Computed values

[PBEsol] Ni8FeCo in No. 65: DOS spin polarization near EF = -73.79 %, largest local magnetic moment (spin contribution) = 2.658 μ_B
[WC] manganese aluminum (MnAl) in No. 123, at a pressure of 15 GPa: DOS spin polarization near EF = -83.00 %, largest local magnetic moment (spin contribution) = 1.729 μ_B [expt.: MnAl (τ, P4/mmm) at ambient pressure: ordered moment = 1.94 μB (for Mn)]